{"formula": "Zr6InSb2", "sg": "P-62m", "xc": "r2SCAN", "unscreened Drude plasma energy [eV]": 2.18, "minimum Drude plasma frequency over polarization directions [eV]": 1.52, "lowest plasmon frequency [eV]": 16.15, "−ε1/ε2 at 633 nm": 0.27, "solar absorptance of an opaque sample [%]": 45, "T_lum (film thickness 10 nm) [%]": 32}
{"formula": "P63/mmc Ru(0001) on P3221 SiO2(01-11), fit 3", "xc": "r2SCAN+rVV10 with HSE06 band edges", "remark": "this method failed a lab check: a barrier's change between two metals on one substrate", "n-type Schottky barrier [eV]": 3.45, "p-type Schottky barrier [eV]": 4.42}
{"formula": "Rb3SrCe2O6", "sg": "C2/m", "xc": "r2SCAN+U", "magnetization M [Bohr magnetons per atom]": 0.08}
{"formula": "CrSnAsO6", "sg": "P4_2nm", "xc": "r2SCAN+U", "incompressibility [GPa]": 227}
{"formula": "CdCu2O3", "sg": "Pmmn", "xc": "HSE06", "calculated electronic band gap [eV]": 0.00}
{"formula": "Ba2Zr2O5", "sg": "P4/mmm", "xc": "r2SCAN", "N(EF) [per eV per atom]": 0.056}
{"formula": "Zr4PtCu", "sg": "I422", "xc": "HSE06", "remark": "doubtful: it includes the strain energy of another functional's geometry", "heat of formation [eV per atom]": -0.45}
{"formula": "Rh2AgSn", "sg": "Fm-3m", "xc": "r2SCAN", "average Bader charge of Rh [e]": -0.41, "average Bader charge of Ag [e]": 0.04, "average Bader charge of Sn [e]": 0.77}
{"formula": "CaCu8Sn3", "sg": "P3m1", "xc": "r2SCAN", "number of electrons in occupied 3d states per Cu atom": 9.8, "centroid of the occupied Cu 3d PDOS (EF = 0) [eV]": -3.25, "number of electrons in occupied 5s states per Sn atom": 1.6, "centroid of the occupied Sn 5s PDOS (EF = 0) [eV]": -7.31, "number of electrons in occupied 5p states per Sn atom": 3.1, "centroid of the occupied Sn 5p PDOS (EF = 0) [eV]": -3.85}
{"formula": "Pd2PtAu3", "sg": "P-1", "xc": "r2SCAN", "heat of formation [eV per atom]": -0.06}
{"formula": "BaPd2SnAs", "sg": "P4/nmm", "xc": "r2SCAN", "hyperbolic bandwidth [eV]": 0.00, "⟨ε2^inter⟩ (800–2500 nm)": 26}
{"formula": "Pt3ZrTeSe7", "sg": "P3m1", "case": "+3% [11-20] uniaxial strain", "xc": "MS1", "density of states N(E) averaged over approximately EF ± 0.4 eV [states/eV per atom]": 0.256}
{"formula": "CuS", "sg": "F-43m", "xc": "r2SCAN", "minimum Cu–S interatomic distance [Å]": 2.24}
{"formula": "Pb3SnO6", "sg": "R-3", "xc": "HSE06", "calculated electronic band gap [eV]": 1.66}
{"formula": "Ca8Cu2In", "sg": "C2/m", "xc": "r2SCAN", "remark": "elastically unstable", "elastic constant C11 [GPa]": 48.8, "elastic constant C12 [GPa]": 17.1, "elastic constant C13 [GPa]": 16.1, "elastic constant C22 [GPa]": 51.3, "elastic constant C23 [GPa]": 12.6, "elastic constant C33 [GPa]": 41.1}
{"formula": "CsAgH3", "sg": "I4/mmm", "xc": "PBEsol", "mean atomic volume [A^3/atom]": 17.2}